Simulation summary

Within PBEsol, Ca₂ScIO₆ [R3] is found to have a static relative permittivity of 69.6.